Nb3GaSi (Cmmm)
functional: r²SCAN
reflectance (450 nm): 49 %
reflectance (550 nm): 49 %
reflectance (633 nm): 52 %
reflectance (650 nm): 52 %

Mg3Pd4Si (I4/mmm)
functional: r²SCAN
reflectance (450 nm): 33 %
reflectance (550 nm): 51 %
reflectance (633 nm): 69 %
reflectance (650 nm): 72 %